DFT results

Pd5YTe (P4/mmm) by HSE06 → unit cell volume 127.6 Å³, number of atoms in the cell 7, volume per atom 18.23 Å³
Ni2Co7 (P-31m) by MACE-MPA-0 (machine-learned potential) → unit cell volume (9 atoms) 98.41 Å³
Cu3AsSe3 (R3c) by PBEsol → unit cell volume (hexagonal axes, Z = 6) 780.5 Å³
Mg2Ga5Al2 (P-1) by r²SCAN → volume of the unit cell 169.2 Å³, number of atoms in the cell 9
AlCuCoTi (Pmm2) by EAM (force field) (remark: doubtful: it relaxed to a cell whose proportions differ from the given one's by over 8%) → cell volume 57.09 Å³, number of atoms in the cell 4, volume per atom 14.27 Å³
Mn2Li4As3 (I4/mmm) by PBE → unit cell volume 319.1 Å³, number of formula units Z 2
Ru5ZrSc4 (P4/mmm) by r2SCAN+rVV10 → volume of the unit cell 163.4 Å³, number of atoms in the cell 10, volume per atom 16.34 Å³
Pd5Sr2Si3 (Ibam) by r²SCAN → volume of the conventional unit cell (40 atoms) 760.8 Å³, volume per atom 19.02 Å³
CuNi2Mo (P4/mmm) by PBEsol → cell volume V 47.17 Å³, number of formula units Z 1
CaZn2As2 (P-3m1) by r2SCAN+rVV10 → volume of the conventional unit cell (5 atoms) 102.7 Å³
ZnSbAs (P3m1) by optPBE-vdW → unit cell volume 68.97 Å³, number of atoms in the cell 3
WCaS4 (I41/a) by r²SCAN → unit-cell volume (24 atoms) 586.7 Å³
rutile manganese difluoride by r2SCAN+rVV10 → conventional cell volume 77.16 Å³, number of atoms in the cell 6
W2Ir2ZnO10 (P42/mnm) by B3LYP → volume of the conventional unit cell (Z = 2) 336.9 Å³, volume per atom 11.23 Å³
Pt2SeTe3 (Cm) by PBEsol → cell volume V (12 atoms) 276.5 Å³
InPdTi6 (Pm-3) by HSE06 → cell volume (8 atoms) 134.7 Å³, volume per atom 16.84 Å³
AgMn3Ti8 (P4/mmm) by PBEsol → volume of the unit cell 176.1 Å³, number of formula units Z 1, volume per atom 14.68 Å³
Mg3Fe2O8H4 (P-3m1) by r2SCAN+rVV10 → cell volume V 158.6 Å³, number of formula units Z 1, volume per atom 9.330 Å³
NiTi (I4/mmm) by SevenNet-l3i5 (machine-learned potential) → unit cell volume 435.9 Å³, number of atoms in the cell 32
delafossite silver chromite (R-3m) by r2SCAN+U+rVV10 → conventional cell volume (hexagonal axes, Z = 3) 141.8 Å³
SiGeS2Se2 (P21) by r2SCAN+D3(BJ) → unit-cell volume 307.9 Å³, number of atoms in the cell 12
trifluoromethyl iodide (Cmc21) by r2SCAN+D3(BJ) → cell volume V (20 atoms) 388.3 Å³, volume per atom 19.41 Å³
Ti4FeAu3 (P4/mmm) by PBEsol → unit-cell volume 122.8 Å³, number of formula units Z 1
magnesium metagermanate perovskite by r²SCAN → cell volume V (Z = 4) 193.0 Å³, volume per atom 9.650 Å³